formula  space group  case  functional  remark  result
Bi1 S3 Sb1  Pnma, orthorhombic  -  r²SCAN+rVV10  -  D_calc 5.71 g/cm^3; decomposition energy ΔEd (compound minus competing phases) 1 meV/atom; atomization energy per atom 3.28 eV per atom
Sr2Zr3O8  C2/m  interstitial O, in the growth that favours it most  r²SCAN with HSE06 band edges  further charges may be stable  E_form (EF at midgap) 1.38 eV
O4 P1 Rb2 Tl1  Imm2, orthorhombic  on the lattice of K2TlPO4  r2SCAN meta-GGA  -  min. optical phonon freq. at Γ (imag. as negative) 44.95 cm^-1; average high-frequency dielectric constant 3.173; n_avg (long-wavelength limit, mean over directions) 1.781
Ag2 F1 O1  Imma, orthorhombic  -  HSE06 hybrid DFT  -  calculated electronic band gap 0.98 eV
Al2 Ru3 Si3  P-1, triclinic  holes  r²SCAN + spin-orbit coupling  The undoped crystal's own electrons and holes change the coefficient by 10 μV/K or more up to 10¹⁸ per cm³ at 300 K, up to 10¹⁹ at 600 K and up to 10²⁰ at 900 K, and the second set's often at heavier doping and lower temperature too. Those values hang on the gap, and on giving electrons and holes the same relaxation time. HSE06 gives these bands a gap of 0.60 eV  peak relaxation-time-normalized power factor at 300 K with S at least 100 μV K⁻¹ in absolute value 2.9 ×10¹⁰ W/(m K² s)
C4 Ge1 La1 N8 Rb1  I-4, tetragonal  -  r2SCAN meta-GGA  -  calculated minimum vertical gap between the valence and conduction bands 4.31 eV
Ir1 Ni2  C2/m, monoclinic  -  r2SCAN meta-GGA  -  calculated band gap in the presence of spin-orbit coupling 0.00 eV
Mg1 Ni1 O4 Sn1  Imma, orthorhombic  -  r²SCAN+U  -  me* 0.34 m_e
Al2 Ca3 Si4  C2/m, monoclinic  -  r2SCAN meta-GGA  -  ρλ along the worst axis 506 ×10⁻¹⁶ Ω m²
Cu1 H6 Ir1 K2  P-3m1, trigonal  +1% biaxial strain in the (0001) plane  vdW-DF-cx  -  cell volume per atom 14.0 A^3/atom
Ni1 Se1 Te2 Y4  P2/m, monoclinic  -  r²SCAN+rVV10  -  absorptive part of the interband relative permittivity at 3 eV 8.1; absorptive part of the interband relative permittivity at 5 eV 9.6
Cu1 P1 Sr1  P6_3/mmc, hexagonal  on the lattice of BaCuP  r2SCAN meta-GGA  -  calculated electronic band gap 0.00 eV
NbNiIrAl  I-4m2  -  r2SCAN meta-GGA  -  ⟨q_Bader⟩(Nb) 1.29 e; ⟨q_Bader⟩(Ni) -0.49 e; ⟨q_Bader⟩(Ir) -2.58 e; ⟨q_Bader⟩(Al) 1.78 e
Mg1 O2 Zn1  Pmmn, orthorhombic  at 12 GPa  rigid-ion Morse (force field)  -  cell volume per atom 8.8 A^3/atom
Ru1 Ta3 W1  Cmcm, orthorhombic  -  r2SCAN meta-GGA  -  closest Ta–Ru contact distance 2.74 Å; closest Ta–W contact distance 2.75 Å
orthorhombic OsB2  Pmmn  -  r2SCAN meta-GGA  -  Os a-axis RMS displacement at 298 K 0.052 Å; root mean square displacement (RMSD) of Os along the crystallographic b axis at 298 K 0.049 Å; √⟨u_c²⟩ of Os at 298 K 0.040 Å; B a-axis RMS displacement at 298 K 0.063 Å; root mean square displacement (RMSD) of B along the crystallographic b axis at 298 K 0.059 Å; √⟨u_c²⟩ of B at 298 K 0.059 Å